{"formula": "NH3F8", "sg": "R3m", "xc": "optB86b-vdW", "unit-cell volume (hexagonal axes) [Å³]": 442.4, "number of atoms in the cell": 36, "volume per atom [Å³]": 12.29}
{"formula": "Ga2AsN", "sg": "No. 115", "xc": "MACE-MPA-0 (machine-learned potential)", "cell volume (Z = 1) [Å³]": 68.24}
{"formula": "AlBP2", "sg": "No. 156", "xc": "DFT (LDA)", "volume of the unit cell [Å³]": 61.91, "number of formula units Z": 1}
{"formula": "cubic PbHfO3", "sg": "Pm-3m", "xc": "DFT-PBE", "cell volume V [Å³]": 72.44, "number of formula units Z": 1}